r2SCAN+rVV10 predicts that Fd-3m Si(110) on I-42d CuGaS2(110) has a work of separation (WoS) of 2.19 J m-2, a distance between the closest film and substrate atoms of 2.22 Å and an interfacial dipole of 0.30 eV.
r2SCAN+rVV10 gives the rock-salt NiO(100)/cubic CdS(100) interface a work of interfacial separation of 0.889 J m-2, a shortest nearest-neighbor distance across the interface of 2.29 Å and an interfacial dipole of -0.0369 eV.
r2SCAN+rVV10 gives the tetragonal MoO2(100)/body-centered cubic W(100) interface, lattice match 4 a work of interfacial separation of 3.38 J m-2, a shortest nearest-neighbor distance across the interface of 1.91 Å and a contact potential difference of 1.96 eV.
r2SCAN+rVV10 predicts that the orthorhombic PtGe2(010)/fcc Cu(100) interface, lattice match 2 has a work of interfacial separation of 2.70 J m-2, a shortest nearest-neighbor distance across the interface of 2.37 Å and a contact potential difference of 0.324 eV.
r2SCAN+rVV10 gives Fm-3m ZrC(100) on P42/mnm IrO2(100) a work of interfacial separation of 2.38 J m-2, a shortest nearest-neighbor distance across the interface of 1.48 Å and a contact potential difference of -2.14 eV.
r2SCAN+rVV10 predicts that the body-centered cubic W(110)/chalcopyrite-type ZnSnSb2(110) interface (remark: this method failed a lab check: work of separation) has a work of interfacial separation of 2.48 J m-2.
r2SCAN+rVV10 predicts that the cubic ZnS(110)/tetragonal CuGaS2(101) interface, lattice match 2 has a work of interfacial separation of 0.464 J m-2, a shortest nearest-neighbor distance across the interface of 2.20 Å and an interfacial dipole of 0.0594 eV.
r2SCAN+rVV10 gives F-43m InSb(110) on P21/c La2SiO5(010) a work of interfacial separation of 0.730 J m-2, a shortest nearest-neighbor distance across the interface of 2.18 Å and an interfacial dipole of 1.41 eV.
r2SCAN+rVV10 predicts that the orthorhombic BiVO4(010)/orthorhombic Ca3VN3(100) interface has a work of interfacial separation of 1.15 J m-2, a shortest nearest-neighbor distance across the interface of 2.23 Å and an interfacial dipole of 2.80 eV.
r2SCAN+rVV10 gives the interface between Cu(001) and Pd2Si(0001) (Fe2P type) a work of separation (WoS) of 2.89 J m-2, an adhesion energy Wad (capped at twice the metal's surface energy) of 2.89 J m-2, a Young–Dupré contact angle of 64 ° and an interfacial separation of 1.78 Å.
r2SCAN+rVV10 predicts that Fm-3m Ni(100) on Fm-3m LiF(100) (remark: this method failed a lab check: work of separation) has a work of interfacial separation of 0.43 J m-2.
r2SCAN+rVV10 gives the tetragonal FePd(100)/α-Li3N(10-10) interface (remark: this method failed a lab check: work of separation) a work of interfacial separation of 1.24 J m-2.
r2SCAN+rVV10 gives the rhombohedral RbIO3(11-20)/monoclinic HgCdO2(100) interface a work of interfacial separation of 0.60 J m-2, a shortest nearest-neighbor distance across the interface of 2.40 Å and an interfacial dipole of -0.74 eV.
r2SCAN+rVV10 predicts that the α-Co2Si(100)/fcc Cu(100) interface has a work of interfacial separation of 3.83 J m-2, a shortest nearest-neighbor distance across the interface of 2.34 Å and a contact potential difference of -0.598 eV.
r2SCAN+rVV10 predicts that the orthorhombic WP2(010)/hexagonal Ru(10-10) interface has a work of interfacial separation of 3.83 J m-2, a shortest nearest-neighbor distance across the interface of 2.18 Å and a contact potential difference of 0.0631 eV.
r2SCAN+rVV10 predicts that Fm-3m GeTe(110) on Pnma CaZrO3(001) has a work of interfacial separation of 0.92 J m-2 and a shortest nearest-neighbor distance across the interface of 1.92 Å.
r2SCAN+rVV10 gives P6/mmm TaB2(10-11) on F-43m NdPdBi(110) (remark: this method failed a lab check: work of separation) a work of interfacial separation of 1.84 J m-2.
r2SCAN+rVV10 gives the cubic BaMoO3(111)/β-TeO3(0001) interface (remark: this method failed a lab check: work of separation) a work of interfacial separation of 5.55 J m-2.
r2SCAN+rVV10 gives the tetragonal TiAlN2(001) [rock salt (100)]/hexagonal Re(10-10) interface a work of interfacial separation of 3.36 J m-2, a shortest nearest-neighbor distance across the interface of 2.18 Å and a contact potential difference of -3.08 eV.
r2SCAN+rVV10 gives the cubic MgAg(111)/β-SiB3(110) interface (remark: this method failed a lab check: work of separation) a work of interfacial separation of 2.21 J m-2.
r2SCAN+rVV10 gives the hexagonal ScAl3C3(0001)/cubic CsAu(110) interface a work of interfacial separation of 1.41 J m-2, a shortest nearest-neighbor distance across the interface of 2.73 Å and an interfacial dipole of -0.06 eV.
r2SCAN+rVV10 gives the tetragonal Cu2CdSiTe4(001)/cubic BaO(100) interface a work of interfacial separation of 0.689 J m-2, a shortest nearest-neighbor distance across the interface of 1.91 Å and an interfacial dipole of 2.18 eV.
r2SCAN+rVV10 gives P63/mmc BN(0001) on Pbam Pb3O4(110) a work of interfacial separation of 0.31 J m-2, a shortest nearest-neighbor distance across the interface of 3.14 Å and an interfacial dipole of -0.19 eV.
r2SCAN+rVV10 gives the orthorhombic Ag3Sn(100)/cubic TiN(100) interface a work of interfacial separation of 1.15 J m-2, a shortest nearest-neighbor distance across the interface of 2.71 Å and a contact potential difference of 1.68 eV.